Simulation summary

With r²SCAN+D3(BJ)-ATM, we obtain for C22H32O4 (space group P-1) a unit cell volume (58 atoms) of 468.9 Å³. Calculations on SnSi (space group Pmma) with DFT-PBEsol yield a unit cell volume of 212.9 Å³, a number of formula units Z of 4 and a volume per atom of 26.62 Å³. With BEEF-vdW, we obtain for rhombohedral MnBi2AlO6 (space group R3, no. 146) a unit cell volume (hexagonal axes, 30 atoms) of 366.9 Å³. Calculations on Cs2AgHgCl6 (space group I4/mmm) with r²SCAN+rVV10 yield a unit cell volume of 580.0 Å³, a number of atoms in the cell of 20 and a volume per atom of 29.00 Å³. With r²SCAN+U, we obtain for Mn$_{2}$P$_{5}$O$_{15}$ (space group P2/c) a unit cell volume of 548.2 Å³ and a number of atoms in the cell of 44. With DFT-PBEsol, we obtain for rhombohedral barium bismuthate a unit cell volume (hexagonal axes, Z = 6) of 492.7 Å³. With r²SCAN+rVV10, we obtain for Al$_{5}$CuTe$_{8}$ (space group P$\bar{4}$2m) a unit cell volume of 422.7 Å³, a number of atoms in the cell of 14 and a volume per atom of 30.19 Å³. With SevenNet-l3i5+D3(BJ) (machine-learned potential), we obtain for monoclinic silver(I) carbonate a unit cell volume (12 atoms) of 151.1 Å³ and a volume per atom of 12.60 Å³. With DFT-PBEsol, we obtain for PdSrF$_{6}$ (space group R$\bar{3}$m) a unit cell volume (hexagonal axes, Z = 3) of 313.2 Å³. With DFT-r2SCAN, we obtain for InAuPtZr (space group F$\bar{4}$3m) a unit cell volume (Z = 4) of 299.2 Å³. Calculations on TaTlO$_{4}$ (space group P2/c) with DFT-r2SCAN yield a unit cell volume (Z = 2) of 154.1 Å³ and a volume per atom of 12.84 Å³. Calculations on In$_{2}$Ni$_{3}$Ge (space group P6/mmm) with DFT-HSE06 yield a unit cell volume (6 atoms) of 96.04 Å³. Calculations on MnFe2Al3 (space group P4/mmm) with DFT-PBEsol yield a unit cell volume (Z = 1) of 71.09 Å³. With DFT-r2SCAN, we obtain for Al$_{3}$InPt$_{2}$Sc$_{2}$ (space group Cm) a unit cell volume (16 atoms) of 289.0 Å³ and a volume per atom of 18.06 Å³. With DFT-HSE06, we obtain for Pt$_{7}$Ti (space group P$\bar{6}$m2) a unit cell volume of 120.9 Å³ and a number of atoms in the cell of 8. Calculations on CdHgSeTe (space group Pmm2) with DFT-PBEsol yield a unit cell volume (4 atoms) of 125.8 Å³. With GFN1-xTB (tight binding), we obtain for MoZrS$_{5}$ (space group I4mm) a unit cell volume of 477.0 Å³ and a number of formula units Z of 2. Calculations on potassium palladium(II) chloride (K$_{2}$PdCl$_{4}$) (space group P4/mmm) with r²SCAN+rVV10 yield a unit cell volume (Z = 1) of 196.4 Å³. Calculations on IrMg$_{3}$ (space group P6$_{3}$/mmc) with DFT-r2SCAN yield a unit cell volume (Z = 2) of 147.2 Å³. Calculations on AgNiLa (space group P$\bar{6}$2m) with DFT-PBE yield a unit cell volume of 191.1 Å³ and a number of atoms in the cell of 9. Calculations on Zn$_{4}$Rh$_{5}$V (space group P4/mmm) with DFT-r2SCAN yield a unit cell volume (10 atoms) of 133.4 Å³. Calculations on Mg$_{4}$CaSrP$_{2}$As$_{2}$ (space group Cm) with MS1 yield a unit cell volume of 471.2 Å³ and a number of atoms in the cell of 20. Calculations on Al$_{2}$Ag$_{2}$La (space group I4/mmm) with DFT-r2SCAN yield a unit cell volume (10 atoms) of 214.7 Å³ and a volume per atom of 21.47 Å³. With DFT-r2SCAN, we obtain for Sc3ZnO (space group Cmcm) a unit cell volume (20 atoms) of 332.2 Å³ and a volume per atom of 16.61 Å³. With PET-OMAD-S (machine-learned potential), we obtain for ScRbS$_{2}$ (space group R3m) a unit cell volume (hexagonal axes) of 282.8 Å³ and a number of atoms in the cell of 12. Calculations on Lu2Sn2O7 (space group C2/m) with PBEsol+D3(BJ) yield a unit cell volume (Z = 2) of 335.4 Å³. With DFT-PBEsol, we obtain for TiMnIn$_{2}$Te$_{4}$ (space group I$\bar{4}$2m) a unit cell volume (Z = 2) of 460.2 Å³. With DFT-PBEsol, we obtain for Hg2PCl (space group P3m1) a unit cell volume of 112.0 Å³ and a number of formula units Z of 1. Calculations on ZrPb$_{2}$F$_{8}$ (space group Pnma) with DFT-r2SCAN yield a unit cell volume of 609.8 Å³ and a number of atoms in the cell of 44. Calculations on Ba2Mg14Zn3 (space group R-3m) with DFT-r2SCAN yield a unit cell volume (hexagonal axes, Z = 3) of 1383 Å³. Calculations on VMnTb$_{2}$O$_{8}$ (space group I$\bar{4}$m2) with r²SCAN+rVV10 yield a unit cell volume of 316.6 Å³ and a number of formula units Z of 2. With DFT-HSE06, we obtain for Li7In (space group P-1) a unit cell volume of 153.5 Å³ and a number of formula units Z of 1.